Calculated properties

Formula; Space group; Method; Result
Lu2Si2O7; C2/m; optB88-vdW; "unit cell volume 281.8 Å³; number of formula units Z 2"
Ni3RuSi4; Pm, monoclinic; PBE; cell volume (8 atoms) 100.8 Å³